DFT results

Q: What does MACE-MPA-0+D3(BJ) (machine-learned potential) give for tetragonal K2S (potassium sulfide) (#136)?
A: The unit cell volume (6 atoms) is 236.8 Å³.

Q: What does r2SCAN+rVV10 give for trigonal SiC (silicon carbide) (#164)?
A: The unit cell volume is 249.8 Å³ and the number of atoms in the cell is 24.

Q: What does DFT (r2SCAN) give for NaCl (P42/mnm)?
A: The unit cell volume is 243.8 Å³ and the number of atoms in the cell is 8.

Q: What does r2SCAN+rVV10 give for tetragonal La2PbSe (#123)?
A: The unit cell volume is 129.6 Å³, the number of formula units Z is 1 and the volume per atom is 32.41 Å³.